{"compound": "MgBr2", "space_group": "P-3m1", "system": "at 300 K", "method": "r2SCAN+rVV10", "lattice thermal conductivity (κl) along [100] [W/mK]": 6.2, "b-axis lattice thermal conductivity [W/mK]": 6.2, "phonon thermal conductivity parallel to c [W/mK]": 0.97}